Calculated properties

We ran GGA-PBEsol on cubic InSnSb [F-43m] and found that its conventional cell volume (12 atoms) is 360.2 Å³.

We ran optB88-vdW on B20 FeGe [P213] and found that its unit-cell volume (8 atoms) is 101.7 Å³.

When tetragonal VAu [P4/mmm] is calculated with optPBE-vdW (remark: not the ground state; doubtful), the volume of the unit cell is 31.33 Å³, the number of atoms in the cell is 2 and the volume per atom is 15.67 Å³.

We ran SevenNet-l3i5 (machine-learned potential) on rhombohedral Au6TeSe6 [R-3m] and found that its unit-cell volume (hexagonal axes, Z = 3) is 952.8 Å³ and its volume per atom is 24.43 Å³.

We ran MACE-MPA-0 (machine-learned potential) on hexagonal HfO [P-62m] and found that its cell volume (Z = 3) is 75.67 Å³.

We ran r2SCAN meta-GGA on Ti3VW2Rh3Ga3 [Imm2] (remark: not the ground state) and found that its unit cell volume is 354.1 Å³ and its number of atoms in the cell is 24.

We ran r2SCAN meta-GGA on BiIr2SbSe2 [P21] and found that its cell volume V is 248.6 Å³ and its number of atoms in the cell is 12.

When hexagonal ScNb2B6 [P6/mmm] is calculated with r2SCAN meta-GGA, the unit cell volume is 84.24 Å³, the number of formula units Z is 1 and the volume per atom is 9.360 Å³.